Calculated properties

Calculations on Zr3Ir2Au3 [P-62m] with DFT-r2SCAN yield a Drude plasma energy ħΩ_p of 3.58 eV, a Fermi-surface rms average of vF of 4.25 ×10⁵ m/s, a ρ0 × λ of 17.6 ×10⁻¹⁶ Ω m², a minimum unscreened plasma frequency of 3.52 eV, a ħω_p (max) of 3.71 eV and a best-axis ρλ of 17.3 ×10⁻¹⁶ Ω m².

Calculations on tetragonal CoMn4Ta5 [P4/mmm, No. 123] with DFT-r2SCAN yield an atomic volume of 14.2 Å3/atom.

With r2SCAN+rVV10, we obtain for rhombohedral antimony telluride (0001) deposited on tetragonal Sr4As2O(101) a separation work of 0.612 J m-2, a shortest film–substrate distance of 2.65 Å and an interface dipole of 1.74 eV.

With DFT-r2SCAN, we obtain for hexagonal Ag3Hg [P6_3/mmc, No. 194] an atomic volume of 18.3 Å3/atom.

With r2SCAN+U+rVV10, we obtain for monoclinic F2SnV [C2/m, No. 12] a magnetic moment of 0.00 μB/atom.

With DFT-r2SCAN, we obtain for HfNb3O6 [R-3] a splitting of the top two valence bands of 0.35 eV.

Calculations on monoclinic Ba2Mg3Pd2 [C2/m, No. 12] with DFT-r2SCAN yield a bulk elastic modulus of 36 GPa.

With DFT-r2SCAN, we obtain for tetragonal Nb2TaW3 [P4/mmm, No. 123] an elastic constant C11 of 384 GPa, an elastic constant C12 of 178 GPa, an elastic constant C13 of 179 GPa, an elastic constant C33 of 383 GPa, an elastic constant C44 of 59.3 GPa and an elastic constant C66 of 60.9 GPa.

Calculations on the (210) cubic ordered Ga0.25Al0.75As surface [P-43m, No. 215] with DFT-r2SCAN yield a γ_surf of 1.01 J m-2.

With r2SCAN+rVV10 and r2SCAN, we obtain for orthorhombic FHO3S [P2_12_12_1, No. 19] a highest thickness-shear piezoelectric coupling K² of 0.0 %, a thin-film piezo coefficient e31f (max.) of 0.01 C m⁻² and a maximum harvesting FOM (e31,f)²/(ε_0ε_r) of 0.01 GPa.

Calculations on cubic Ca3Ga4Rh4 [I-43m, No. 217] with DFT-r2SCAN yield a bulk elastic modulus of 101 GPa.

With r2SCAN with HSE06 band edges, we obtain for substitutional F on the O site in tetragonal ordered PbZr0.25Ti0.75O3 [I4mm, No. 107] (at (0, 0, 0.06) on Wyckoff site 2a, growth optimized to form this defect) (remark: further charges may be stable) an E_f(q = +1, EF = E_VBM) of -1.69 eV.

With r2SCAN+rVV10 with HSE06 band edges, we obtain for I-42d CuAlSe2(101) on I-42d ZnSiAs2(101), fit 2 (remark: this method missed its lab check) a barrier height for holes going from CuAlSe2 to ZnSiAs2 of -1.03 eV and a barrier height for electrons going from ZnSiAs2 to CuAlSe2 of -0.41 eV.

Calculations on cubic BaF6O4Zr3 [Fm-3m, No. 225] with DFT-r2SCAN yield a Pugh's ratio B/G of 2.35, a compressional wave velocity of 6.71 km/s, a shear wave velocity of 3.50 km/s, a Debye velocity of 3.91 km/s, a Debye characteristic temperature of 509 K and a lower limit of lattice thermal conductivity of 1.5 W/mK.

Calculations on rhombohedral ordered Ga0.6Al0.4P0.2As0.8 [R3m, No. 160] with AM05 yield a conduction-band effective mass of 0.08 m₀.

With DFT-r2SCAN, we obtain for Sc2SnSb [Cmcm] an electronic density of states N(EF) with SO coupling of 0.38 per eV per atom.

Calculations on cubic O8Te3Zr [Ia-3, No. 206] with DFT-r2SCAN yield an atomisation energy per atom of 4.69 eV per atom.

Calculations on rhombohedral Cu5Ga [R32, No. 155] with DFT-r2SCAN yield an absorptive part of the interband relative permittivity at 3 eV of 7.2 and an absorptive part of the interband relative permittivity at 5 eV of 6.8.

Calculations on MnMo2S4 [C2/m] with DFT-r2SCAN yield a principal component of the electric field gradient at the manganese site of -2.40 ×10²¹ V/m², an EFG asymmetry parameter η at the Mn site of 0.19, an abs(CQ) for Mn of 19.1 MHz, a max. NQR freq. (Mn) of 5.70 MHz, a principal component of the electric field gradient at the molybdenum site of 2.60 ×10²¹ V/m² and an EFG asymmetry parameter η at the Mo site of 0.53.

With DFT-r2SCAN, we obtain for tetragonal SnYZr [P4/nmm, No. 129] an Y-4d N(EF) per eV per Y atom of 0.61, a Zr-4d N(EF) per eV per Zr atom of 0.95, a Sn-5s N(EF) per eV per Sn atom of 0.006 and a Sn-5p N(EF) per eV per Sn atom of 0.17.

Calculations on trigonal ordered InTe0.5Se0.5 [P-3m1, No. 164] with vdW-DF-cx yield a heat of formation of -0.38 eV per atom.

Calculations on monoclinic AuO [P2_1/c, No. 14] with DFT-r2SCAN yield a cell length a of 5.897 Å, a b of 3.785 Å, a c-axis lattice parameter of 5.640 Å, a mass density of 11.98 g/cm3, a mean distance to the closest neighbouring atom of 2.013 Å and a β (conventional cell) of 110.4 degrees.

With r2SCAN+rVV10, we obtain for cubic gallium arsenide (100) deposited on tetragonal InGaP2(001) [zincblende (100)], lattice match 4 a shortest cross-interface distance d_min of 2.38 Å.

Calculations on tetragonal Ag2BaGa2 [I4/mmm, No. 139] with DFT-r2SCAN yield an absorptive part of the interband relative permittivity at 3 eV of 7.6 and an absorptive part of the interband relative permittivity at 5 eV of 7.4.